Computed values

r²SCAN with HSE06 band edges run on Ag4P2S7 in C2/c, monoclinic, Sr_Ag center, Wyckoff site 8f, x = 0.04, y = 0.22, z = 0.05, optimal growth conditions for forming this defect finished: midgap formation energy = 1.66 eV
r²SCAN+rVV10 run on W3NbS8 in Pmm2, orthorhombic finished: enthalpy of formation = -0.98 eV per atom
r²SCAN+U shifted to the HSE06 gap run on MnZnAc2O6 in C2/m, monoclinic finished: refractive index extrapolated to infinite wavelength = 2.28, clamped-ion dielectric permittivity ε(∞) = 5.21, n(589 nm) = 2.38, optical anisotropy Δn in the long-wavelength limit = 0.014, birefringence (λ = 589 nm) = 0.016, Abbe number (νd) = 17
r2SCAN meta-GGA run on ZrBaN2 in P4/nmm, tetragonal, under an applied pressure of 12 GPa finished: εs = 23.2
r2SCAN meta-GGA run on BaYTl2 in P4/mmm finished: DOS at EF with SOC = 0.64 per eV per atom
HSE06 hybrid DFT run on InZr4C2Se in P-6m2, hexagonal, V_Zr^0 center (site 2 of 2), 32-atom host supercell finished: average DOS within approximately ±0.4 eV of the Fermi level = 0.281 states/eV per atom
r²SCAN+rVV10 run on MnGeON in P4/nmm, tetragonal finished: 2p-projected electron count per O site in the occupied bands = 4.9, EF-referenced center of mass of the occupied O 2p partial DOS = -4.99 eV, 2p-projected electron count per N site in the occupied bands = 4.3, EF-referenced center of mass of the occupied N 2p partial DOS = -4.12 eV
r²SCAN+rVV10 with HSE06 band edges run on lead selenide (111) with a hexagonal boron nitride (0001) overlayer finished: valence band step from PbSe to BN = -2.79 eV, conduction band step from PbSe to BN = 2.41 eV
r²SCAN+rVV10 run on PtSn2(110) grown on lanthanum scandate (100) finished: minimum atom–atom distance between film and substrate = 2.10 Å, potential step due to the interface dipole = 0.991 eV
HSE06 hybrid DFT run on VBiF6 in R-3, rhombohedral finished: maximum site-projected spin moment = 1.870 μB
AM05 run on MgHgSiGeAs4 in I-4 finished: directionally averaged hole effective mass (harmonic mean) = 0.074 m0, ΔE_mix vs. I-4 MgHgSi2As4 and I-4 MgHgGe2As4 = -0.147 meV/atom
r2SCAN meta-GGA run on Sc6Ge2As3Te in C2/m, monoclinic finished: DOS at EF with SOC = 0.29 per eV per atom